First-principles data

| Compound | Space group | Method | Formation enthalpy [eV per atom] |
|---|---|---|---|
| Bi₂Na₅H | Amm2 | DFT (r2SCAN) | -0.36 |
| HfPbS₃ | Pnma | DFT (r2SCAN) | -1.36 |